Calculations on LiCaPdH3 [P63/mmc] with DFT (r2SCAN) yield a unit-cell volume of 141.8 Å³ and a number of formula units Z of 2.
With DFT (r2SCAN), we obtain for Pb<sub>3</sub>Yb<sub>5</sub> [P6<sub>3</sub>/mcm, no. 193] a unit-cell volume of 499.2 Å³ and a number of atoms in the cell of 16.
Calculations on HfO<sub>6</sub>Si<sub>2</sub> [C2/c, no. 15] with DFT (r2SCAN) yield a unit-cell volume of 456.1 Å³, a number of formula units Z of 4 and a volume per atom of 12.67 Å³.
With MACE-MPA-0 (machine-learned potential), we obtain for Co<sub>12</sub>NbTaW<sub>2</sub> [Fmm2, no. 42] a unit-cell volume of 766.0 Å³ and a number of formula units Z of 4.
Calculations on Zr3S3Se2Te [P3m1] with rVV10 yield a unit-cell volume of 227.8 Å³ and a number of atoms in the cell of 9.
With r²SCAN+rVV10, we obtain for As<sub>2</sub>Ir<sub>2</sub>Sr [I4/mmm, no. 139] a unit-cell volume of 198.9 Å³, a number of atoms in the cell of 10 and a volume per atom of 19.89 Å³.
Calculations on SrMg5As4 [P-3m1] with vdW-DF yield a unit-cell volume (Z = 1) of 245.4 Å³.
Calculations on c-BP with GFN1-xTB (tight binding) yield a unit-cell volume of 95.75 Å³ and a number of atoms in the cell of 8.
With r²SCAN+rVV10, we obtain for As<sub>4</sub>CaMgSn<sub>2</sub> [I-4, no. 82] a unit-cell volume of 469.8 Å³ and a number of atoms in the cell of 16.
Calculations on SrPdMnSi2 [F222] with HISS (remark: doubtful) yield a unit-cell volume of 382.2 Å³ and a number of formula units Z of 4.
With SevenNet-l3i5 (machine-learned potential), we obtain for Al<sub>5</sub>Ti [Cm, no. 8] a unit-cell volume of 193.9 Å³, a number of formula units Z of 2 and a volume per atom of 16.16 Å³.
Calculations on W2Ti2S3Se5 [P3m1] with PBE+D3(BJ) yield a unit-cell volume of 233.3 Å³, a number of formula units Z of 1 and a volume per atom of 19.44 Å³.